DFT results

compound & space group & system & theory & remark & result \\
\hline
C10H4CuN5O2 & P-1, no. 2 & - & r2SCAN+rVV10 & - & mean net atomic charge of Cu from Bader analysis 0.94 e; mean net atomic charge of C from Bader analysis 0.73 e; mean net atomic charge of O from Bader analysis -1.21 e; mean net atomic charge of N from Bader analysis -1.35 e; mean net atomic charge of H from Bader analysis 0.22 e \\
La2Ir2In3 & C2/m & - & r²SCAN & - & N(EF) 0.55 per eV per atom \\
Sc5Ru4Rh & P4/mmm & (110) surface, 4.5 Å film & HISS & doubtful: it includes the strain energy of another functional's geometry & γ_surf 2.19 J/m² \\
MnIn3O6 & R-3, no. 148 & - & r2SCAN+U & - & opposite-spin valence band edge below the VBM 1.89 eV; energy of the other spin channel's band edge above the conduction band minimum 0.08 eV \\